DFT results

SrMg7Al5 [Imm2] | r2SCAN | reflectance (450 nm): 79 % | reflectance (550 nm): 78 % | reflectance (633 nm): 79 % | reflectance (650 nm): 79 %
TiV3B4 [Pmm2] | r2SCAN | interband ε2 (0.5 eV): 47 | interband ε2 (0.75 eV): 44 | interband ε2 (1 eV): 38 | interband ε2 (1.25 eV): 31 | interband ε2 (1.5 eV): 26 | interband ε2 (2 eV): 20
HfTi2Se [Cmcm] | r2SCAN | electrons per atom (filled shells, Hf 5d): 3.3 | band centre from the Fermi level (filled shells, Hf 5d): -2.07 eV | electrons per atom (filled shells, Ti 3d): 3.0 | band centre from the Fermi level (filled shells, Ti 3d): -1.52 eV | electrons per atom (filled shells, Se 4p): 4.4 | band centre from the Fermi level (filled shells, Se 4p): -6.22 eV
Sr2Ni3, slab cut parallel to the (100) plane, around 8 angstroms thick, outermost strontium swapped out for europium | HSE06 | net moment: 1.65 μB/atom
Cs2Ni3PdF12 [R-3m] | r2SCAN+U | mean Bader charge (Cs): 0.95 e | mean Bader charge (Ni): 1.53 e | mean Bader charge (Pd): 1.86 e | mean Bader charge (F): -0.69 e
tetragonal PbTiO3 (100) on top of hexagonal WSe2 (0001) | r2SCAN+rVV10 | work of separation: 0.504 J/m² | shortest distance across: 2.95 Å | interface dipole: 0.209 eV
Ga5Al [I4/mcm] | r2SCAN | interband ε2 (3 eV): 8.1 | interband ε2 (5 eV): 1.7
C8H12O4 [P-1] | r2SCAN+rVV10 | energy above hull: 175 meV/atom | cohesive energy: 4.62 eV/atom | density: 1.52 g/cm³
cubic PrB6 (111)/cubic MgAl2O4 (111) interface | r2SCAN+rVV10 with HSE06 band edges (remark: this method failed a lab check: a barrier's change between two metals on one substrate; 4f levels left out) | electron barrier: 2.12 eV | hole barrier: 5.15 eV
Sr2Mg5Ag4 [Immm] | r2SCAN | width of hyperbolic range: 0.00 eV | mean interband ε2 from 800 to 2500 nm: 43
Ca2Fe7O11 [C2/m] | r2SCAN+U shifted to the HSE06 gap | refractive index at 589 nm (at 10° from c): 2.38 | refractive index at 589 nm (nearly perpendicular to the bc plane): 2.46 | refractive index at 589 nm (along b): 2.55
CuAmOTe [P4/nmm] | r2SCAN | theoretical band gap with spin-orbit coupling: 0.00 eV
MoVS2Se2 [P-6m2] | rVV10 | lattice constant a: 3.290 Å | lattice constant c: 12.51 Å | density: 5.224 g/cm³ | mean distance to the nearest neighbour: 2.479 Å
MoTeO6 [R-3], Mo_i | r2SCAN with HSE06 band edges (remark: further charges may be stable) | transition level above valence band (+4/+2): 2.67 eV | transition level below conduction band (+4/+2): 0.21 eV
KAlTe2 [P42/m], +3% biaxial strain in the (001) plane | HSE06 | theoretical smallest direct gap: 3.195 eV | hole mass (harmonic mean over directions): 1.034 m_e | energy relative to the unstrained cell: 2.558 meV/atom | mean in-plane stress, positive in tension: 0.264 GPa
V6WSi [Pm-3] | r2SCAN | lattice constant a: 4.758 Å | density: 7.978 g/cm³ | mean distance to the nearest neighbour: 2.440 Å
δ-Ni2Si (100)/tetragonal AlGaAs2 (001) [zincblende (100)] interface | r2SCAN+rVV10 with HSE06 band edges (remark: this method failed a lab check: a barrier's change between two metals on one substrate) | electron barrier: 1.15 eV | hole barrier: 0.595 eV
Gd10C4Cl17 [P-1] | r2SCAN+rVV10 | energy above hull: 0.0 meV/atom | cohesive energy: 5.28 eV/atom | density: 4.73 g/cm³
Sr2NiSbN [P4/mmm] | r2SCAN | unscreened plasma energy of free electrons: 4.30 eV | least unscreened plasma energy over polarisations: 0.90 eV | lowest plasmon: 9.71 eV | interband onset: 0.82 eV | sunlight absorbed by an opaque piece: 55 %
Ni3Sn2 [R-3m] | r2SCAN | plasma frequency: 2.67 eV | rms Fermi velocity: 2.78 ×10⁵ m/s | resistivity times mean free path: 20.6 ×10⁻¹⁶ Ω m² | lowest plasma frequency: 2.57 eV | highest plasma frequency: 2.86 eV | resistivity times mean free path along best axis: 18.9 ×10⁻¹⁶ Ω m²
YS2 [C2/m] | r2SCAN | density: 3.69 g/cm³ | energy above competing phases: 3 meV/atom | cohesive energy: 5.34 eV/atom; vs experiment: YS2 (phase not stated): density 4.35 g/cm³ (x-ray)
Sr2ZnPN [P2_1/m], for T = 300 K | r2SCAN | frequency below which heat is carried in 100 nm grains (50%): 74 cm-1 | frequency below which heat is carried in 100 nm grains (90%): 155 cm-1
(001) ordered Ga0.5Al1.5O3 surface [P-1] | r2SCAN+rVV10 | surface energy: 1.01 J/m2
Rb2TcF6 [P-3m1] | r2SCAN (remark: without LO-TO splitting) | top optical phonon: 596 cm-1